ordered Zr₀.₅Ti₀.₅Ag₂ [No. 123] was studied in r²SCAN, where its ε2 at 3 eV excluding the intraband (Drude) term equals 11 and its ε2 at 5 eV excluding the intraband (Drude) term equals 9.6. Within GGA-PBEsol, ordered MgSe₀.₅Te₀.₅ [No. 123] (+3.38% shear strain between [100] and [001]) is found to have a ΔE vs. the undeformed cell of 2.836 meV atom⁻¹ and a τ of 1.164 GPa. Sc₄Cu₂AgAl [No. 166] was studied in r²SCAN, where its shear modulus equals 38.7 GPa, its Young's modulus (Y) equals 101 GPa, its Poisson's ratio σ equals 0.31, its D_calc equals 4.98 g/cm^3, its bulk modulus equals 89.4 GPa and its elastic anisotropy index Aᵁ equals 1.1. Within GGA-PBEsol, Pb4SiGe3 [R3m] (remark: without LO-TO splitting) is found to have an ω_max(Γ) of 379 cm-1. Within r²SCAN+U, VP₂O₇ [No. 4] (remark: the magnetic order is undecided) is found to have a magnetic moment of 0.10 μB per atom. Within r²SCAN, GeRuSiO₆ [No. 14] is found to have an average volume per atom of 12.1 Å³/atom. Within LAK, CaY₂HfP₄ [No. 10] is found to have a theoretical E_gap of 0.00 eV. Conduction electrons in ZnTaO₃ [No. 2] was studied in r²SCAN with spin–orbit coupling, where its 300 K Seebeck coefficient when doped to 1e+18 carriers per cubic centimeter equals -498 uV/K, its 300 K Seebeck coefficient when doped to 1e+19 carriers per cubic centimeter equals -301 uV/K, its 300 K Seebeck coefficient when doped to 1e+20 carriers per cubic centimeter equals -124 uV/K and its 300 K Seebeck coefficient when doped to 1e+21 carriers per cubic centimeter equals -45 uV/K.